DFT results

r2SCAN+rVV10 with the gap of HSE06, with independent particles gives La16As2O16Te3Se2 (space group C2/m) an extinction coefficient k of the film at 193 nm of 1.19 and a 193 nm refractive index (RI) of the film of 2.27.
r2SCAN with the gap of HSE06, with independent particles predicts that Cs₂VCl₆ (space group Fm3̄m) has an extinction coefficient k of the film at 193 nm of 0.78 and a 193 nm refractive index (RI) of the film of 1.71.